According to PET-OMat-S (machine-learned potential), Li8Sn in I4/mmm has a conventional cell volume of 340.9 Å³ and a number of formula units Z of 2.
At the EAM (force field) level, orthorhombic Ni₃W in Pmmn (remark: doubtful: it relaxed to a cell whose proportions differ from the given one's by over 8%) shows a conventional cell volume of 95.34 Å³ and a number of atoms in the cell of 8.
According to HSE06 hybrid DFT, walstromite (Ca₂BaSi₃O₉) has a conventional cell volume of 402.0 Å³ and a number of formula units Z of 2.
At the r2SCAN meta-GGA level, Y2ZrNi2 in R-3 shows a conventional cell volume (hexagonal axes, 45 atoms) of 944.1 Å³.
According to r2SCAN meta-GGA, monoclinic HgZn₂MgSe₄ in C2 has a conventional cell volume of 402.2 Å³, a number of formula units Z of 2 and a volume per atom of 25.14 Å³.
According to DFT (PBE), hexagonal SnIn₂CuO₆ in P6̄m2 has a conventional cell volume of 130.3 Å³ and a number of atoms in the cell of 10.
At the DFT (PBEsol) level, tetragonal Ti₂MgSrO₆ in I4mm shows a conventional cell volume of 248.2 Å³ and a number of formula units Z of 2.
According to r2SCAN meta-GGA, Ta6C3N in R3 has a conventional cell volume (hexagonal axes, Z = 3) of 381.0 Å³.
At the r²SCAN+U+rVV10 level, orthorhombic MnYO₃ shows a conventional cell volume of 225.4 Å³ and a number of atoms in the cell of 20.
At the PET-MAD-S 1.6 (machine-learned potential) level, MgHg4STe4 in Imm2 shows a conventional cell volume of 656.8 Å³ and a number of atoms in the cell of 20.
According to r²SCAN+rVV10, 1T'-MoTe₂ has a conventional cell volume (12 atoms) of 313.2 Å³.
According to r2SCAN meta-GGA, rhombohedral MgBa₂B₂O₆ in R3̄m has a conventional cell volume (hexagonal axes, Z = 3) of 409.8 Å³.
At the rev-vdW-DF2 level, Ca2HgBr6 in R-3 shows a conventional cell volume (hexagonal axes, 27 atoms) of 848.1 Å³.
According to DFT (PBEsol), Mn2CoCd in F-43m (remark: not the ground state) has a conventional cell volume of 216.4 Å³, a number of atoms in the cell of 16 and a volume per atom of 13.52 Å³.
At the PET-OMat-S+D3(BJ) (machine-learned potential) level, orthorhombic Sn₃Ge₃N₈ in Imm2 shows a conventional cell volume of 327.9 Å³ and a number of formula units Z of 2.
According to HSE06 hybrid DFT, trigonal HgZn₇Se₇Te in P3m1 has a conventional cell volume of 393.7 Å³, a number of formula units Z of 1 and a volume per atom of 24.60 Å³.